DFT results

| Compound | Symmetry | System | Functional | Result |
|---|---|---|---|---|
| triclinic In1 O1 P1 Se2 Te1 | P1, no. 1 | - | DFT-PBEsol | static dielectric constant κ 11.9 |
| tetragonal As1 La1 P1 Ru2 | I4mm, no. 107 | - | DFT-r2SCAN | compression modulus 118 GPa |
| trigonal Sr3Al2SnO9 (strontium aluminum tin oxide) | P-3m1, no. 164 | - | DFT-r2SCAN | square root of the c-axis mean-square displacement (MSD) of Sr at 298 K 0.081 Å; rms displacement of Sr perpendicular to c at 298 K 0.081 Å; square root of the c-axis mean-square displacement (MSD) of Al at 298 K 0.061 Å; rms displacement of Al perpendicular to c at 298 K 0.062 Å; square root of the c-axis mean-square displacement (MSD) of Sn at 298 K 0.051 Å; rms displacement of Sn perpendicular to c at 298 K 0.052 Å |
| tetragonal Br2 Cl4 Cs2 Ta1 | I4/mmm, no. 139 | - | r2SCAN+rVV10 | EFG tensor eigenvalue Vzz for Cl 7.35 ×10²¹ V/m²; η of the EFG at Cl 0.33; magnitude of CQ(Cl) 14.5 MHz; position of the highest-frequency peak in the chlorine NQR spectrum 7.39 MHz |
| orthorhombic intermetallic YZn2Sn2 | Cmcm, no. 63 | - | DFT-r2SCAN | elastic tensor component C11 130 GPa; elastic tensor component C12 48.5 GPa; elastic tensor component C13 44.3 GPa; elastic tensor component C22 94.0 GPa; elastic tensor component C23 50.8 GPa; elastic tensor component C33 122 GPa |
| rhombohedral TiWC2 (titanium tungsten carbide) | R-3m, no. 166 | - | r2SCAN, from the Fermi surface | average plasma frequency ωp 5.69 eV |
| L10 PdCd | - | - | DFT-r2SCAN | crystal density 10.74 g/cm3; decomposition energy ΔEd (compound minus competing phases) -51 meV atom⁻¹; E_coh 3.04 eV/atom; total DOS at the Fermi energy 0.23 per eV per atom |
| trigonal Al2 Au2 Hf1 Ni2 Zr1 | P3m1, no. 156 | (1,1) superlattice | r2SCAN-L | calculated energy band gap 0.00 eV |